Calculated properties

Ca<sub>2</sub>InBiSb (space group P2<sub>1</sub>/m); r2SCAN+rVV10; convex hull distance ΔE<sub>hull</sub> 32 meV/atom; cohesive energy per atom 3.32 eV/atom; total density of states (TDOS) at E<sub>F</sub> 0.18 per eV per atom; γ<sub>band</sub> 2.05 mJ/(mol K²); calculated density 5.70 g/cm³; DFT+SOC formation energy -0.833 eV/atom
MnRuPt<sub>6</sub> (space group C2/m); r²SCAN; convex hull distance ΔE<sub>hull</sub> 63 meV/atom; cohesive energy per atom 5.66 eV/atom; total density of states (TDOS) at E<sub>F</sub> 1.00 per eV per atom; γ<sub>band</sub> 18.88 mJ/(mol K²); calculated density 18.35 g/cm³; DFT+SOC formation energy -0.202 eV/atom
TaFeCo2 (space group P4/mmm); r²SCAN; convex hull distance ΔE<sub>hull</sub> 181 meV/atom; cohesive energy per atom 5.55 eV/atom; total density of states (TDOS) at E<sub>F</sub> 0.62 per eV per atom; γ<sub>band</sub> 5.80 mJ/(mol K²); calculated density 12.08 g/cm³; DFT+SOC formation energy -0.039 eV/atom
SrAu<sub>2</sub>Sb<sub>2</sub> (space group P4/nmm); r2SCAN+rVV10; convex hull distance ΔE<sub>hull</sub> 59 meV/atom; cohesive energy per atom 3.59 eV/atom; total density of states (TDOS) at E<sub>F</sub> 0.33 per eV per atom; γ<sub>band</sub> 3.85 mJ/(mol K²); calculated density 9.45 g/cm³; DFT+SOC formation energy -0.561 eV/atom
Heusler ScNi<sub>2</sub>In; r²SCAN; convex hull distance ΔE<sub>hull</sub> 7 meV/atom; cohesive energy per atom 4.39 eV/atom; total density of states (TDOS) at E<sub>F</sub> 0.58 per eV per atom; γ<sub>band</sub> 5.52 mJ/(mol K²); calculated density 7.65 g/cm³
Zr3NiPd2Zn3 (space group P-62m); r²SCAN; convex hull distance ΔE<sub>hull</sub> 26 meV/atom; cohesive energy per atom 4.34 eV/atom; total density of states (TDOS) at E<sub>F</sub> 0.70 per eV per atom; γ<sub>band</sub> 14.94 mJ/(mol K²); calculated density 8.20 g/cm³
Sc2Mn2Sn2C (space group C2/m); r²SCAN; convex hull distance ΔE<sub>hull</sub> 38 meV/atom; cohesive energy per atom 4.53 eV/atom; total density of states (TDOS) at E<sub>F</sub> 0.37 per eV per atom; γ<sub>band</sub> 6.16 mJ/(mol K²); calculated density 5.97 g/cm³; DFT+SOC formation energy -0.436 eV/atom
Na<sub>2</sub>MnSb<sub>2</sub>S<sub>6</sub> (space group C2/m); r²SCAN; convex hull distance ΔE<sub>hull</sub> 83 meV/atom; cohesive energy per atom 3.28 eV/atom; total density of states (TDOS) at E<sub>F</sub> 0.32 per eV per atom; γ<sub>band</sub> 8.4 mJ/(mol K²); calculated density 3.55 g/cm³; DFT+SOC formation energy -0.712 eV/atom
CrMn<sub>4</sub>Co<sub>10</sub>Ga<sub>5</sub> (space group R-3m); r²SCAN; convex hull distance ΔE<sub>hull</sub> 16 meV/atom; cohesive energy per atom 4.08 eV/atom; total density of states (TDOS) at E<sub>F</sub> 0.50 per eV per atom; γ<sub>band</sub> 23.4 mJ/(mol K²); calculated density 8.72 g/cm³
SrLaIn<sub>2</sub> (space group P4/mmm); r²SCAN; convex hull distance ΔE<sub>hull</sub> 31 meV/atom; cohesive energy per atom 3.21 eV/atom; total density of states (TDOS) at E<sub>F</sub> 0.60 per eV per atom; γ<sub>band</sub> 5.68 mJ/(mol K²); calculated density 5.90 g/cm³
CaLa<sub>3</sub>Mn<sub>4</sub>O<sub>12</sub> (space group Pm); r2SCAN+U; convex hull distance ΔE<sub>hull</sub> 0.0 meV/atom; total density of states (TDOS) at E<sub>F</sub> 0.09 per eV per atom; γ<sub>band</sub> 4.2 mJ/(mol K²); calculated density 6.17 g/cm³
Mg2NiRh2PdZn2 (space group P-4m2); r²SCAN; convex hull distance ΔE<sub>hull</sub> 35 meV/atom; cohesive energy per atom 3.72 eV/atom; total density of states (TDOS) at E<sub>F</sub> 0.36 per eV per atom; γ<sub>band</sub> 6.72 mJ/(mol K²); calculated density 8.33 g/cm³
VPd4Pt4 (space group I4/mmm); r²SCAN; convex hull distance ΔE<sub>hull</sub> 10 meV/atom; cohesive energy per atom 5.12 eV/atom; total density of states (TDOS) at E<sub>F</sub> 1.17 per eV per atom; γ<sub>band</sub> 24.75 mJ/(mol K²); calculated density 15.67 g/cm³; DFT+SOC formation energy -0.245 eV/atom
cobalt digermanide (CoGe2) (space group C2/m); r²SCAN; convex hull distance ΔE<sub>hull</sub> 115 meV/atom; cohesive energy per atom 4.12 eV/atom; total density of states (TDOS) at E<sub>F</sub> 0.50 per eV per atom; γ<sub>band</sub> 3.51 mJ/(mol K²); calculated density 7.92 g/cm³; vs experiment: CoGe2 (face-centered orthorhombic): density = 7.5 g/cm³
Sr<sub>6</sub>Sb<sub>2</sub>AsSe (space group P2<sub>1</sub>/c); r2SCAN+rVV10; convex hull distance ΔE<sub>hull</sub> 112 meV/atom; cohesive energy per atom 3.68 eV/atom; total density of states (TDOS) at E<sub>F</sub> 0.20 per eV per atom; γ<sub>band</sub> 4.8 mJ/(mol K²); calculated density 4.17 g/cm³; DFT+SOC formation energy -1.383 eV/atom
YNi<sub>5</sub>Sn<sub>2</sub> (space group Immm); r²SCAN; convex hull distance ΔE<sub>hull</sub> 132 meV/atom; cohesive energy per atom 4.45 eV/atom; total density of states (TDOS) at E<sub>F</sub> 0.81 per eV per atom; γ<sub>band</sub> 15.28 mJ/(mol K²); calculated density 8.13 g/cm³; DFT+SOC formation energy -0.215 eV/atom